Calculated properties

DFT (PBEsol) gives ScRh2NiB (P4/mmm) (+1.5% biaxial strain in the (110) plane) (remark: without LO-TO splitting) a highest optical phonon frequency at Γ of 593 cm^-1.

DFT (r2SCAN) gives Sr6CaHf(BO3)6 (R-3) (remark: without LO-TO splitting) a highest optical phonon frequency at Γ of 1350 cm^-1.